SiO₂ (Ima2)
functional: PET-OMAD-S (machine-learned potential)
cell volume V (24 atoms): 435.8 Å³

CsCl-type ScZn
functional: r²SCAN
cell volume V (Z = 1): 36.96 Å³
volume per atom: 18.48 Å³

ordered Mg₀.₈Hg₀.₂Se (R3̄m)
functional: PET-MAD-S 1.6 (machine-learned potential)
cell volume V (hexagonal axes, 30 atoms): 639.8 Å³
volume per atom: 21.33 Å³

PbSrNb₂O₆ (P4/mmm)
functional: MACE-MPA-0 (machine-learned potential)
cell volume V: 137.4 Å³
number of atoms in the cell: 10
volume per atom: 13.74 Å³

Cs3SbSe4 (Cmc21)
functional: r2SCAN+rVV10
cell volume V: 1280 Å³
number of atoms in the cell: 32

CaP₂ (P2₁/m)
functional: GGA-PBEsol
cell volume V: 116.3 Å³
number of formula units Z: 2

Rb2CaMgF6 (P4/mbm)
functional: r²SCAN
cell volume V: 308.0 Å³
number of atoms in the cell: 20
volume per atom: 15.40 Å³

HfWSnS₆ (R3̄)
functional: rev-vdW-DF2
cell volume V (hexagonal axes): 1172 Å³
number of atoms in the cell: 54
volume per atom: 21.70 Å³

Pb4HgSeTe4 (I4mm)
functional: HSEsol
cell volume V: 622.7 Å³
number of formula units Z: 2

1T-SiTe₂
functional: BEEF-vdW
cell volume V: 88.22 Å³
number of formula units Z: 1

Cu₂GaBTe₄ (I4̄)
functional: r²SCAN
cell volume V (Z = 2): 390.8 Å³

Nb4N5 (I4/m)
functional: r2SCAN+rVV10
cell volume V: 201.4 Å³
number of formula units Z: 2
volume per atom: 11.19 Å³